Calculated properties

| compound | symmetry | method | result |
|---|---|---|---|
| orthorhombic B4PAs2Sb | No. 25 | PBEsol | volume of the unit cell (8 atoms) 112.5 Å³ |
| orthorhombic ScMgAlO4 | No. 74 | SevenNet-l3i5 (machine-learned potential) | volume of the unit cell (28 atoms) 308.2 Å³; volume per atom 11.01 Å³ |
| rhombohedral ZnHfO3 | No. 161 | PBE | cell volume (hexagonal axes) 356.2 Å³; number of formula units Z 6 |
| monoclinic Pt3Sn4 | No. 12 | PBEsol | volume of the unit cell (14 atoms) 287.2 Å³ |
| orthorhombic CaIrInGa2Al | No. 51 | r2SCAN | volume of the unit cell (Z = 2) 232.5 Å³; volume per atom 19.38 Å³ |
| rhombohedral CaGdO2 | No. 166 | r2SCAN | unit cell volume (hexagonal axes, Z = 3) 169.2 Å³ |
| tetragonal NaLiSc2Te4 | No. 123 | AM05 | conventional cell volume 205.2 Å³; number of formula units Z 1; volume per atom 25.65 Å³ |
| zinc-blende aluminum phosphide | No. 216 | PW91 | unit cell volume (8 atoms) 169.5 Å³; volume per atom 21.19 Å³ |